With r²SCAN, we obtain for orthorhombic N1 Ti1 Zn1 Zr1 (No. 63) a total magnetic moment of 0.00 μB per formula unit. With HSE, we obtain for monoclinic Co1 Fe2 Ni3 (No. 10) (remark: doubtful: the cell isn't fully relaxed; another spin order may be lower) a total magnetic moment of 10.51 μB per formula unit. With r²SCAN, we obtain for LuInGa2 (P4/mmm) a total magnetic moment of 0.00 μB per formula unit. With HSE, we obtain for orthorhombic Ag1 Al4 Co4 Cu3 Ni4 (No. 71) (remark: another spin order may be lower) a total magnetic moment of 6.92 μB per formula unit.